DFT results

[DFT-r2SCAN] Sr8In2Si [Immm, no. 71]: plasma frequency = 1.32 eV, rms Fermi velocity = 3.16 ×10⁵ m/s, resistivity times mean free path = 98.4 ×10⁻¹⁶ Ω m², lowest plasma frequency = 1.18 eV, highest plasma frequency = 1.56 eV, resistivity times mean free path along best axis = 74.6 ×10⁻¹⁶ Ω m²
[DFT-HSE06] ZnGeP1.5As0.5 [I-42d, no. 122], disordered solid solution: computed band gap with spin-orbit coupling = 1.75 eV, computed least direct gap = 1.94 eV, computed gap bowing = 0.22 eV
[DFT-r2SCAN] Sc4GeSiN2 [P-6m2, no. 187]: unscreened plasma energy of free electrons = 4.00 eV, least unscreened plasma energy over polarisations = 1.69 eV, lowest plasmon = 14.31 eV, plasmonic quality −ε1/ε2 at 633 nm = 0.01, sunlight absorbed by an opaque piece = 45 %
[DFT-r2SCAN] VGaAl2 [I-4m2, no. 119]: states at the Fermi level = 0.17 per eV per atom